1. amorphous silicon-carbon-nitrogen-hydrogen (25 at.% Si, 42 at.% C, 17 at.% N and 16 at.% H, mass density 2.032 g cm⁻³): r2SCAN+rVV10 (remark: a learned potential made the glass) Young's modulus (Y) 123.924 GPa, mean coordination number ⟨r⟩ 3.341, mean nearest-neighbour bond distance 1.713 Å, formation energy per atom -0.029 eV atom⁻¹, pressure -2.980 GPa
2. monoclinic AgCuO2 (C2/m): r2SCAN meta-GGA avg. Bader vol. (Ag) 16.1 Å³, avg. Bader vol. (Cu) 9.5 Å³, avg. Bader vol. (O) 11.2 Å³
3. orthorhombic MnFePtNi (Pmmm), P = 1.5 GPa: DFT-LDA average DOS within approximately ±0.4 eV of the Fermi level 1.090 states/eV per atom, maximum local spin moment 2.858 μB
4. monoclinic AlPO4 (aluminum phosphate) (P2_1): r2SCAN meta-GGA elastic tensor component C44 18.8 GPa, elastic tensor component C55 24.6 GPa, elastic tensor component C66 24.5 GPa, elastic tensor component C15 9.1 GPa, elastic tensor component C25 18.0 GPa, elastic tensor component C35 -5.1 GPa
5. rhombohedral SbAs (antimony arsenide) (R3m): rev-vdW-DF2 mass density 6.20 g/cm³, DOS(E_F) 0.10 per eV per atom; vs experimental value: SbAs (hexagonal, R-3m): density = 6 g/cm³ (298 K)
6. triclinic C15H13N3O5 (P-1): r2SCAN+rVV10 heat of formation -0.2 eV atom⁻¹
7. rhombohedral LiBa2Ge (R3m): rev-vdW-DF2 net magnetization 0.0 Bohr magnetons per atom
8. CeCd3As3 (Cmcm): r2SCAN+rVV10 maximum sphere-projected spin moment 1.03 μB
9. monoclinic TaVPd4 (C2/m): r2SCAN meta-GGA avg. Bader vol. (Ta) 13.3 Å³, avg. Bader vol. (V) 10.4 Å³, avg. Bader vol. (Pd) 16.7 Å³
10. beta-strontium cyanamide (R-3m): r2SCAN meta-GGA first-neighbor distance r(C–N) 1.23 Å, first-neighbor distance r(Sr–N) 2.63 Å
11. amorphous Se0.58As0.31Te0.11: r2SCAN+rVV10 (remark: a learned potential made the glass) ρ 4.58 g/cm³
12. tetragonal GdCo2B2 (I4/mmm): r2SCAN meta-GGA magnetic polarization J 1.37 T, spin polarisation P(E_F) 7 %; vs experimental value: saturation moment per atom = 1.4 μB (single crystal)